Crystal, Space group, System, Method, Remark, Result
2-manganese tetraphosphide, -, "oxygen substituting for phosphorus (O_P), 2i site at (0.3, 0.65, 0.42), under the growth conditions most favorable for the defect", r2SCAN with HSE06 band edges, further charges may be stable, formation energy with Fermi level at valence band top (charge 0) 2.77 eV; formation energy with Fermi level at valence band top (charge -1) 3.86 eV; formation energy with Fermi level at valence band top (charge -2) 5.31 eV; formation energy with Fermi level at valence band top (charge -3) 6.37 eV
HfRh4Zn2Ga, P4/mmm, "(100) surface, ending in Rh2ZnGa over HfRh2Zn", r2SCAN, -, work function 4.6 eV